Rb2Mg5As4 (space group Cmcm), Sc on Mg's site, site 8f at 0 0.36 0.61, in the growth that favours it most
functional: r²SCAN+rVV10 with HSE06 band edges
remark: further charges may be stable
E$_{form}$ at the VBM (q = +1): -0.56 eV
E$_{form}$ at the VBM (q = 0): 1.17 eV
E$_{form}$ at the VBM (q = -1): 4.10 eV

KCdSb (space group P4/nmm, No. 129), K monovacancy, optimal growth conditions for forming the defect
functional: r²SCAN+rVV10 with HSE06 band edges
E$_{form}$ at the VBM (q = 0): 0.61 eV
E$_{form}$ at the VBM (q = -1): 0.65 eV

alpha-Li$_3$BO$_3$, Mg incorporated on the Li sublattice, 4e site, x = 0.41, y = 0.57, z = 0.87, in the growth limit that most favours the defect
functional: r²SCAN with HSE06 band edges
remark: further charges may be stable
E$_{form}$ at the VBM (q = +1): -3.31 eV

ZnSn$_2$O$_5$ (space group Cmcm, No. 63), interstitial H, optimal growth conditions for forming the defect
functional: r²SCAN with HSE06 band edges
E$_{form}$ at the VBM (q = +1): -2.02 eV
E$_{form}$ at the VBM (q = 0): 0.69 eV